Simulation summary

Task: estimate the HSE06 result for orthorhombic calcium tin nitride CaSnN2 (space group Pna21).
Answer: magnetization M 0.00 μ_B/atom

Task: estimate the r²SCAN+rVV10 with HSE06 band edges result for Pm-3m ZrRh3(110) on R-3m KPrO2(10-14) (remark: this method failed a lab check: a barrier's change between two metals on one substrate; 4f levels left out).
Answer: n-type barrier height 1.75 eV and p-type barrier height 3.27 eV

Task: estimate the GW (G₀W₀@r²SCAN) result for AlSiO3 (space group P-31m).
Answer: theoretical bandgap 8.44 eV

Q: What does r²SCAN+rVV10 give for the yttrium chromium boride YCrB$_4$ (space group Pbam) (NSP calculation)?
A: The E$_{form}$ is -0.68 eV atom⁻¹.

Task: estimate the r²SCAN result for the yttrium gallium germanide Y$_4$Ga$_2$Ge$_5$ (space group P2/m).
Answer: elastic stiffness constant C$_{46}$ -0.4 GPa

Q: What does r²SCAN+rVV10 give for AlSbSiO$_6$ (space group Pnc2)?
A: The volume is 9.1 Å^3/atom.

Q: What does r²SCAN+rVV10 give for C$_6$H$_{14}$Bi$_2$I$_8$N$_2$O$_4$S$_2$ (space group P2$_1$)?
A: The 3p orbital population per S atom (occupied states) is 3.9, the centroid of the occupied S 3p PDOS (E$_{VBM}$ = 0) is -2.79 eV, the 5p orbital population per I atom (occupied states) is 5.4 and the centroid of the occupied I 5p PDOS (E$_{VBM}$ = 0) is -1.22 eV.

Q: What does r²SCAN give for intermetallic Y$_2$Cu$_2$Cd (space group Cmmm)?
A: The ρ is 6.53 g/cm³, the energy relative to competing phases is -17 meV atom⁻¹, the cohesive energy per atom is 3.75 eV atom⁻¹ and the D(E$_F$) is 0.60 per eV per atom.

Task: estimate the r²SCAN result for intermetallic Mg$_2$InSn$_3$ (space group Cmmm).
Answer: imaginary part of the interband dielectric function at 3 eV 11 and imaginary part of the interband dielectric function at 5 eV 1.9

Task: estimate the r²SCAN result for K3NpO4(OH)2·2H2O (space group P21/c).
Answer: wavenumber of the highest-lying longitudinal polar phonon 3557 cm-1

Q: What does r²SCAN+U give for CrRhSbO$_6$ (space group P4$_2$nm)?
A: The magnetization M is 0.22 μ_B/atom.

Task: estimate the r²SCAN+U+rVV10 shifted to the HSE06 gap result for Fe(OH)Cl (space group P21/c).
Answer: energy at which direct absorption first reaches 1 per micrometre 4.52 eV, theoretical blueshift of the absorption onset from the bandgap 0.53 eV, energy at which direct absorption first reaches 10 per micrometre 5.49 eV, α at 589 nm (direct transitions only) 0.00 per μm and limiting efficiency of a 0.5-micrometre-thick solar cell based on the direct absorption spectrum 0.0 %